{"formula": "BiZr₂", "sg": "I4/mmm, no. 139", "xc": "r2SCAN+rVV10", "unit-cell volume [Å³]": 283.1, "number of atoms in the cell": 12}